DFT results

RhAuSn4 (space group P4/mmm)
functional: r2SCAN
η of the EFG at Rh: 0.00
principal EFG component Vzz at the Sn site: -10.7 ×10²¹ V/m²
η of the EFG at Sn: 0.95